DFT results

At the r2SCAN+U level, orthorhombic ferrous phosphite (Pmn2$_1$) shows a unit-cell volume (Z = 2) of 150.1 Å³. At the HSE06+D3 level, trigonal chromium heminitride (P$\bar{3}$1m) shows a unit-cell volume (9 atoms) of 95.13 Å³. According to SevenNet-0 (machine-learned potential), W2Co2Ni3 (Cmmm) has a unit-cell volume (Z = 2) of 172.6 Å³ and a volume per atom of 12.33 Å³. According to DFT (PBE), rhombohedral BiRbS$_2$ (R$\bar{3}$m) has a unit-cell volume (hexagonal axes) of 353.8 Å³ and a number of formula units Z of 3. According to DFT (PBEsol), hexagonal AlCTaZr (P$\bar{6}$m2) has a unit-cell volume of 122.9 Å³ and a number of formula units Z of 2. At the r2SCAN+U level, rhombohedral F$_6$MoPd (R$\bar{3}$) shows a unit-cell volume (hexagonal axes) of 331.7 Å³ and a number of formula units Z of 3. At the MACE-MPA-0+D3(BJ) (machine-learned potential) level, monoclinic MgO$_4$Zn$_3$ (Pm) shows a unit-cell volume of 193.3 Å³ and a number of formula units Z of 2. According to r2SCAN meta-GGA, rhombohedral Au$_3$BiMg$_4$ (R$\bar{3}$m) has a unit-cell volume (hexagonal axes, 24 atoms) of 482.6 Å³. At the DFT (PBE) level, trigonal MgMnSe$_2$ (P$\bar{3}$m1) (remark: not the ground state) shows a unit-cell volume (Z = 1) of 82.62 Å³. According to MS0, orthorhombic GaMg (Cmcm) has a unit-cell volume of 152.3 Å³ and a number of formula units Z of 4. At the PET-OMat-S (machine-learned potential) level, PdPt4Ni3 (I4/mmm) shows a unit-cell volume of 221.9 Å³ and a number of formula units Z of 2. At the r2SCAN meta-GGA level, La6MgCu2 (Immm) shows a unit-cell volume of 1127 Å³ and a number of atoms in the cell of 36. According to r2SCAN meta-GGA, monoclinic AgCoRuScSr (P2$_1$/m) has a unit-cell volume (Z = 8) of 890.0 Å³. According to r2SCAN meta-GGA, rhombohedral B$_6$Ba$_2$MgO$_{12}$ (R$\bar{3}$) has a unit-cell volume (hexagonal axes, 63 atoms) of 720.7 Å³ and a volume per atom of 11.44 Å³. At the PET-MAD-S 1.6 (machine-learned potential) level, Sr3W2N6 (I4/mmm) shows a unit-cell volume (22 atoms) of 325.9 Å³. According to r2SCAN meta-GGA, monoclinic Ba$_4$I$_2$PtS (P2/m) has a unit-cell volume of 314.6 Å³ and a number of atoms in the cell of 8. At the r2SCAN+rVV10 level, bct Si (I4/mmm) shows a unit-cell volume of 169.0 Å³ and a number of atoms in the cell of 8. According to r2SCAN+D3(BJ), trigonal Se$_5$Sn$_4$Te$_3$ (P3m1) has a unit-cell volume (12 atoms) of 324.5 Å³. According to HSEsol, monoclinic AuPdZn (Cm) has a unit-cell volume (Z = 4) of 179.2 Å³. According to r2SCAN meta-GGA, rhombohedral Ca$_4$MnTe$_5$ (R$\bar{3}$m) has a unit-cell volume (hexagonal axes, Z = 6) of 1856 Å³ and a volume per atom of 30.94 Å³. According to r2SCAN meta-GGA, hexagonal tungsten mononitride (P6$_3$/mmc) has a unit-cell volume (Z = 4) of 80.85 Å³. According to r2SCAN+rVV10, hexagonal CuI$_3$Pb (P6$_3$mc) has a unit-cell volume (Z = 2) of 353.5 Å³. According to DFT (PBE), hexagonal BCo$_4$Lu (P6/mmm) has a unit-cell volume of 144.8 Å³, a number of formula units Z of 2 and a volume per atom of 12.07 Å³. At the PET-OMAD-S+D3(BJ) (machine-learned potential) level, zincblende indium mononitride shows a unit-cell volume (8 atoms) of 121.9 Å³.